Computed values

B2 IrSc [Pm-3m] by PET-OMAD-S (machine-learned potential) -> cell volume 32.41 Å³, number of formula units Z 1